Sr2MgGa3Sn4 [P-4m2] by DFT (r2SCAN) => interband ε2 (0.5 eV) 42, interband ε2 (0.75 eV) 20, interband ε2 (1 eV) 18, interband ε2 (1.25 eV) 16, interband ε2 (1.5 eV) 18, interband ε2 (2 eV) 28
tetragonal ordered BaZn2In1.5Ga0.5 [#115] by DFT (r2SCAN) => interband ε2 (0.5 eV) 33, interband ε2 (0.75 eV) 22, interband ε2 (1 eV) 26, interband ε2 (1.25 eV) 25, interband ε2 (1.5 eV) 21, interband ε2 (2 eV) 16
orthorhombic LaRuGa [#62] by DFT (r2SCAN) => interband ε2 (0.5 eV) 57, interband ε2 (0.75 eV) 49, interband ε2 (1 eV) 49, interband ε2 (1.25 eV) 45, interband ε2 (1.5 eV) 36, interband ε2 (2 eV) 24
HfNb6Mo2 [C2/m] by DFT (r2SCAN) => interband ε2 (0.5 eV) 111, interband ε2 (0.75 eV) 66, interband ε2 (1 eV) 41, interband ε2 (1.25 eV) 31, interband ε2 (1.5 eV) 27, interband ε2 (2 eV) 23
Sr2PdSn3 [Cm] by DFT (r2SCAN) => interband ε2 (0.5 eV) 35, interband ε2 (0.75 eV) 29, interband ε2 (1 eV) 34, interband ε2 (1.25 eV) 26, interband ε2 (1.5 eV) 21, interband ε2 (2 eV) 22
tetragonal Sr2Rh7P6 [#113] by DFT (r2SCAN) => interband ε2 (0.5 eV) 36, interband ε2 (0.75 eV) 22, interband ε2 (1 eV) 25, interband ε2 (1.25 eV) 23, interband ε2 (1.5 eV) 21, interband ε2 (2 eV) 21
BaSrAs3 [Cmmm] by r2SCAN+rVV10 => interband ε2 (0.5 eV) 25, interband ε2 (0.75 eV) 20, interband ε2 (1 eV) 15, interband ε2 (1.25 eV) 11, interband ε2 (1.5 eV) 5.8, interband ε2 (2 eV) 3.7
Mg5ZnGa4 [P4/mmm] by DFT (r2SCAN) => interband ε2 (3 eV) 13, interband ε2 (5 eV) 1.7
orthorhombic V4Cr3Co [#47] by DFT (r2SCAN) => interband ε2 (0.5 eV) 58, interband ε2 (0.75 eV) 47, interband ε2 (1 eV) 42, interband ε2 (1.25 eV) 37, interband ε2 (1.5 eV) 28, interband ε2 (2 eV) 28
orthorhombic BaLaMg10 [#47] by DFT (r2SCAN) => interband ε2 (0.5 eV) 65, interband ε2 (0.75 eV) 44, interband ε2 (1 eV) 40, interband ε2 (1.25 eV) 34, interband ε2 (1.5 eV) 34, interband ε2 (2 eV) 17
tetragonal SrFeCoSi2 [#119] by DFT (r2SCAN) => interband ε2 (0.5 eV) 25, interband ε2 (0.75 eV) 22, interband ε2 (1 eV) 18, interband ε2 (1.25 eV) 23, interband ε2 (1.5 eV) 19, interband ε2 (2 eV) 11
cubic Li2CdSn [#216] by DFT (r2SCAN) => interband ε2 (0.5 eV) 0.96, interband ε2 (0.75 eV) 2.1, interband ε2 (1 eV) 17, interband ε2 (1.25 eV) 26, interband ε2 (1.5 eV) 28, interband ε2 (2 eV) 23
tetragonal HfTiNbRh [#99] by DFT (r2SCAN) => interband ε2 (3 eV) 17, interband ε2 (5 eV) 10
triclinic Ag6ZnGa [#2] by DFT (r2SCAN) => interband ε2 (3 eV) 5.3, interband ε2 (5 eV) 3.6
orthorhombic Y4AuSe3 [#65] by DFT (r2SCAN) => interband ε2 (0.5 eV) 35, interband ε2 (0.75 eV) 30, interband ε2 (1 eV) 21, interband ε2 (1.25 eV) 13, interband ε2 (1.5 eV) 12, interband ε2 (2 eV) 8.2
orthorhombic Ca2Ir5B4 [#69] by DFT (r2SCAN) => interband ε2 (0.5 eV) 17, interband ε2 (0.75 eV) 12, interband ε2 (1 eV) 15, interband ε2 (1.25 eV) 19, interband ε2 (1.5 eV) 26, interband ε2 (2 eV) 15
trigonal ordered Hf0.5Ti0.5Sb0.5As0.5 [#164] by DFT (r2SCAN) => interband ε2 (3 eV) 15, interband ε2 (5 eV) 9.8
cubic Fe3Co5 [#229] by DFT (r2SCAN) => interband ε2 (3 eV) 19, interband ε2 (5 eV) 4.6
cubic Pd4InSn12 [#204] by DFT (r2SCAN) => interband ε2 (3 eV) 11, interband ε2 (5 eV) 3.8
tetragonal La2NiPd4Ga3 [#115] by DFT (r2SCAN) => interband ε2 (0.5 eV) 87, interband ε2 (0.75 eV) 43, interband ε2 (1 eV) 30, interband ε2 (1.25 eV) 26, interband ε2 (1.5 eV) 23, interband ε2 (2 eV) 13
trigonal GeTe (germanium telluride) [#156] by r2SCAN+rVV10 => interband ε2 (3 eV) 17, interband ε2 (5 eV) 11
La12Ni6Ga [Im-3] by DFT (r2SCAN) => interband ε2 (0.5 eV) 79, interband ε2 (0.75 eV) 64, interband ε2 (1 eV) 54, interband ε2 (1.25 eV) 40, interband ε2 (1.5 eV) 26, interband ε2 (2 eV) 17
tetragonal Y4ScCu5 [#123] by DFT (r2SCAN) => interband ε2 (0.5 eV) 56, interband ε2 (0.75 eV) 52, interband ε2 (1 eV) 31, interband ε2 (1.25 eV) 12, interband ε2 (1.5 eV) 7.1, interband ε2 (2 eV) 5.8
Nb3Pd2Cu [P4/mmm] by DFT (r2SCAN) => interband ε2 (0.5 eV) 81, interband ε2 (0.75 eV) 76, interband ε2 (1 eV) 54, interband ε2 (1.25 eV) 40, interband ε2 (1.5 eV) 33, interband ε2 (2 eV) 19